{"compound": "CrRuPt2", "space_group": "P4/mmm", "method": "r2SCAN", "reflectance (450 nm) [%]": 68, "reflectance (550 nm) [%]": 64, "reflectance (633 nm) [%]": 62, "reflectance (650 nm) [%]": 63}
{"compound": "IrPd3", "space_group": "I4/mmm", "method": "r2SCAN", "reflectance (450 nm) [%]": 74, "reflectance (550 nm) [%]": 77, "reflectance (633 nm) [%]": 78, "reflectance (650 nm) [%]": 78}
{"compound": "La3Rh2Au2Ge4", "space_group": "Immm", "method": "r2SCAN", "reflectance (450 nm) [%]": 45, "reflectance (550 nm) [%]": 43, "reflectance (633 nm) [%]": 46, "reflectance (650 nm) [%]": 46}
{"compound": "Y4SiTe2S", "space_group": "P2/m", "method": "r2SCAN+rVV10", "reflectance (450 nm) [%]": 30, "reflectance (550 nm) [%]": 31, "reflectance (633 nm) [%]": 34, "reflectance (650 nm) [%]": 34}
{"compound": "YRhSb", "space_group": "P-62m", "method": "r2SCAN", "reflectance (450 nm) [%]": 45, "reflectance (550 nm) [%]": 44, "reflectance (633 nm) [%]": 43, "reflectance (650 nm) [%]": 43}
{"compound": "HfNbNiGe2", "space_group": "C2/m", "method": "r2SCAN", "reflectance (450 nm) [%]": 48, "reflectance (550 nm) [%]": 50, "reflectance (633 nm) [%]": 50, "reflectance (650 nm) [%]": 50}
{"compound": "ordered PtTe1.5Se0.5", "space_group": "C2/m", "method": "r2SCAN+rVV10", "reflectance (450 nm) [%]": 62, "reflectance (550 nm) [%]": 60, "reflectance (633 nm) [%]": 59, "reflectance (650 nm) [%]": 59}
{"compound": "ScVZn4", "space_group": "F-43m", "method": "r2SCAN", "reflectance (450 nm) [%]": 56, "reflectance (550 nm) [%]": 57, "reflectance (633 nm) [%]": 54, "reflectance (650 nm) [%]": 53}
{"compound": "Zr2Ru12P7", "space_group": "P-6", "method": "r2SCAN", "reflectance (450 nm) [%]": 53, "reflectance (550 nm) [%]": 54, "reflectance (633 nm) [%]": 55, "reflectance (650 nm) [%]": 56}
{"compound": "Ti5Mn4Ag", "space_group": "P4/mmm", "method": "r2SCAN", "reflectance (450 nm) [%]": 50, "reflectance (550 nm) [%]": 53, "reflectance (633 nm) [%]": 51, "reflectance (650 nm) [%]": 51}
{"compound": "ordered Ba0.5Sr0.5Ni2Ge", "space_group": "P-6m2", "method": "r2SCAN", "reflectance (450 nm) [%]": 46, "reflectance (550 nm) [%]": 44, "reflectance (633 nm) [%]": 45, "reflectance (650 nm) [%]": 48}
{"compound": "Ca8Pd2In", "space_group": "C2/m", "method": "r2SCAN", "reflectance (450 nm) [%]": 51, "reflectance (550 nm) [%]": 60, "reflectance (633 nm) [%]": 66, "reflectance (650 nm) [%]": 66}
{"compound": "Ca2Al3Sn", "space_group": "R-3m", "method": "r2SCAN", "reflectance (450 nm) [%]": 55, "reflectance (550 nm) [%]": 58, "reflectance (633 nm) [%]": 62, "reflectance (650 nm) [%]": 62}
{"compound": "hexagonal close-packed Lu", "method": "r2SCAN", "reflectance (450 nm) [%]": 54, "reflectance (550 nm) [%]": 51, "reflectance (633 nm) [%]": 48, "reflectance (650 nm) [%]": 48}
{"compound": "Hf4C2Te", "space_group": "R-3m", "method": "r2SCAN", "reflectance (450 nm) [%]": 34, "reflectance (550 nm) [%]": 39, "reflectance (633 nm) [%]": 48, "reflectance (650 nm) [%]": 52}
{"compound": "ScMg2Al", "space_group": "Pmmm", "method": "r2SCAN", "reflectance (450 nm) [%]": 52, "reflectance (550 nm) [%]": 58, "reflectance (633 nm) [%]": 60, "reflectance (650 nm) [%]": 61}
{"compound": "ScMn2Ni9", "space_group": "P4/mmm", "method": "r2SCAN", "reflectance (450 nm) [%]": 57, "reflectance (550 nm) [%]": 62, "reflectance (633 nm) [%]": 57, "reflectance (650 nm) [%]": 55}
{"compound": "TaCoRhGa", "space_group": "F-43m", "method": "r2SCAN", "reflectance (450 nm) [%]": 49, "reflectance (550 nm) [%]": 54, "reflectance (633 nm) [%]": 49, "reflectance (650 nm) [%]": 49}
{"compound": "LiMgPdSn-type MnFeCoGe", "method": "r2SCAN", "reflectance (450 nm) [%]": 48, "reflectance (550 nm) [%]": 54, "reflectance (633 nm) [%]": 51, "reflectance (650 nm) [%]": 49}
{"compound": "antiperovskite Nd3PbN", "method": "r2SCAN+rVV10", "reflectance (450 nm) [%]": 45, "reflectance (550 nm) [%]": 44, "reflectance (633 nm) [%]": 48, "reflectance (650 nm) [%]": 47}
{"compound": "TiMnCu4Al2", "space_group": "P4/mmm", "method": "r2SCAN", "reflectance (450 nm) [%]": 48, "reflectance (550 nm) [%]": 45, "reflectance (633 nm) [%]": 47, "reflectance (650 nm) [%]": 48}
{"compound": "Pd6AlTe", "space_group": "P4/mmm", "method": "r2SCAN", "reflectance (450 nm) [%]": 61, "reflectance (550 nm) [%]": 62, "reflectance (633 nm) [%]": 63, "reflectance (650 nm) [%]": 63}
{"compound": "TaV2Pt", "space_group": "P42/mmc", "method": "r2SCAN", "reflectance (450 nm) [%]": 61, "reflectance (550 nm) [%]": 63, "reflectance (633 nm) [%]": 64, "reflectance (650 nm) [%]": 64}
{"compound": "HfZr2P2", "space_group": "P4/mbm", "method": "r2SCAN", "reflectance (450 nm) [%]": 46, "reflectance (550 nm) [%]": 44, "reflectance (633 nm) [%]": 51, "reflectance (650 nm) [%]": 53}